r²SCAN gives Cs4CdZnSn2 [C2/m] a theoretical direct band gap with SOC of 0.65 eV.

r²SCAN+rVV10 predicts that RbBaPaSe4 [I4mm] has a theoretical direct band gap with SOC of 1.05 eV.